| Compound | Space group | Case | Theory | Remark | Result |
|---|---|---|---|---|---|
| tantalum borate (100) [I41/amd]/copper indium sulfide (101) [I-42d] heterojunction | - | - | r2SCAN+rVV10 with HSE06 band edges | - | Ev(film) - Ev(substrate) -3.03 eV; Ec(film) - Ec(substrate) 1.07 eV |
| SrAu4Sn | F-43m | at the lattice parameters of CaAu4Sn | r2SCAN | - | avg. NN distance rNN 2.958 Å; average Sr-site bond length (16 nearest neighbors) 3.319 Å |
| c-BAs | - | Be incorporated on the B sublattice adjacent to an As-on-B antisite defect | r2SCAN | - | pair binding energy (isolated defects minus complex) for (As_B-Be_B)⁺¹ from As_B⁺² + Be_B⁻¹ 0.89 eV; pair binding energy (isolated defects minus complex) for (As_B-Be_B)⁰ from As_B⁺¹ + Be_B⁻¹ 0.51 eV; pair binding energy (isolated defects minus complex) for (As_B-Be_B)⁻¹ from As_B⁰ + Be_B⁻¹ 0.18 eV |
| RbMgN3O6 | R3 | - | PBEsol | - | formation enthalpy -0.98 eV atom⁻¹ |
| Sr2Pd3Si5 | Ibam | - | r2SCAN | - | elastic stiffness constant C44 70.8 GPa; elastic stiffness constant C55 48.5 GPa; elastic stiffness constant C66 60.0 GPa |
| K2PdS8O26 | P-1 | - | r2SCAN shifted to the HSE06 gap | - | refractive index at 589 nm for light polarized at 47° to a 1.57; n (λ = 589 nm, E at 17° to b) 1.63; refractive index at 589 nm at 43° to the c axis 1.65 |
| Ta5Fe | P4/mmm | +1.2% biaxial strain in the (100) plane | PET-OMat-S (machine-learned potential) | - | lowest zone-center optical phonon frequency (negative if imaginary) 55.75 1/cm |
| BaZn2Hf2O7 | I4/mmm | - | r2SCAN shifted to the HSE06 gap | - | refractive index extrapolated to infinite wavelength 2.01; clamped-ion dielectric permittivity ε(∞) 4.05; real part of the complex refractive index at 589 nm 2.05; static electronic birefringence 0.020; birefringence Δn at 589 nm 0.022; V-number 40 |
| CoNi6Rh2 | C2/m | - | r2SCAN | - | elastic stiffness constant C11 366 GPa; elastic stiffness constant C12 178 GPa; elastic stiffness constant C13 134 GPa; elastic stiffness constant C22 292 GPa; elastic stiffness constant C23 189 GPa; elastic stiffness constant C33 354 GPa |
| SrAuScTe3 | P21/m | negative charge carriers (e⁻) | HSE06 + SOC | - | peak thermoelectric power factor per relaxation time at 300 K 3.7 ×10¹⁰ W/(m K² s); peak thermoelectric power factor per relaxation time at 600 K 10 ×10¹⁰ W/(m K² s); peak thermoelectric power factor per relaxation time at 900 K 18 ×10¹⁰ W/(m K² s) |
| kieserite-type MgSeO4·H2O | - | calculated at 300 K | r2SCAN | - | median group velocity vg of the heat carriers 2.7 km/s |
| NbPdZn2 | P4/mmm | - | OFR2 | doubtful: it relaxed to a cell whose proportions differ from the given one's by over 8% | V/N 14.7 Å³ per atom |